Calculated properties

* TiPd5Cu4 (space group P4/mmm): r²SCAN (remark: elastically unstable) elastic tensor component C11 175 GPa, elastic tensor component C12 185 GPa, elastic tensor component C13 149 GPa, elastic tensor component C33 238 GPa, elastic tensor component C44 87.3 GPa, elastic tensor component C66 106 GPa
* intermetallic Ag5Zn2 (space group I4/mmm): MACE-MPA-0 (machine-learned potential) volume 17.0 Å3/atom